First-principles data

CdI2-type MnI2 was studied in revTPSS (remark: it relaxed far from the starting structure), where its spin moment of Mn equals 4.45 μB. When it is measured, the ordered moment is 4.6 μB (CdI2 type, for Mn, helimagnetic phase).

Within r²SCAN, SrAg2SnF8 [P2/m, no. 10] is found to have a highest phonon frequency of 585 cm-1, a highest longitudinal phonon frequency at gamma of 585 cm-1, a mean phonon frequency of 225 cm-1, a Debye temperature of the mean phonon frequency of 432 K, a widest phonon gap of 89 cm-1 and a zero point energy of 41.8 meV/atom.

Cr substituting for Ag (site 2 of 2) in 4H-Ag [P63/mmc] (1 in 36) was studied in GAM, where its density of states within about 0.4 eV of the Fermi level equals 0.283 states/eV per atom, its spin polarisation near the Fermi level equals 3.51 %, its net spin moment of the cell equals 4.729 μB and its largest spin moment on one atom equals 3.945 μB.

Within r2SCAN + SOC, FrPbBiCl6 [P312, no. 149] is found to have a valence spin splitting of 2 meV, a conduction spin splitting of 12 meV and a conduction spin splitting coefficient α of 0.19 eV Å.

Within HSE06, RbNiFeF6 [P312, no. 149] is found to have a computed least direct gap of 4.81 eV.

Within r2SCAN+rVV10, Tl2CeTmSe4 [P2/m, no. 10] is found to have a nearest neighbours (Tm–Se) of 2.84 Å, a nearest neighbours (Ce–Se) of 2.95 Å and a nearest neighbours (Tl–Se) of 3.25 Å.

C18H18Cl2N2 [P2_1/c, no. 14] was studied in r2SCAN+rVV10, where its formation energy equals -0.05 eV per atom.

The H vacancy (V(H)) in C9H7AgN2 [P2_1, no. 4] (2a position, fractional coordinates 0.45, 0.34, 0.78, equilibrated with the crystal's decomposition phases) was studied in r2SCAN+rVV10 with HSE06 band edges, where its formation energy with Fermi level in mid gap equals 2.29 eV.

Within r²SCAN, CoPtZn2 [P4/mmm, no. 123] is found to have a permittivity at 633 nm (ε1) of -8.1 and a permittivity at 633 nm (ε2) of 25.

In2PoS2 [I4_1md, no. 109] was studied in r2SCAN+rVV10, where its computed least direct gap equals 1.66 eV and its computed band gap with spin-orbit coupling equals 1.32 eV.

Within r²SCAN, D022 TiAl3 [I4/mmm, no. 139] (calculated at 300 K) is found to have a cubic forces at classical thermal displacements percent of harmonic of 13, a four phonon percent of heat carrying phonons scattering of 18 and a tunnelling percent of conductivity of 1.

Sc4Zr2Pd5Pt [C2/m, no. 12] was studied in r²SCAN, where its mean distance from Pt to its 9 nearest neighbours equals 2.949 Å and its mean distance from Pd to its 9 nearest neighbours equals 2.866 Å.